Calculated properties

Q: What does r²SCAN give for an orthorhombic Al4Cs6O10(010) slab (Imm2)?
A: The surface formation energy is 0.88 J m⁻².